When rhombohedral KPrS2(10-14)/tetragonal GeO2(100) is calculated with r²SCAN+rVV10, the work of interfacial separation is 0.815 J m-2, the d_min (film–substrate) is 2.35 Å and the potential step due to the interface dipole is -2.69 eV.